First-principles data

LaBe13 (space group Fm-3c)
functional: DFT (r2SCAN)
frequency of the highest optical mode at q = 0 neglecting LO–TO splitting: 674 cm-1
lowest optical phonon frequency: 134 cm-1
root mean square phonon frequency ω_rms: 478 cm-1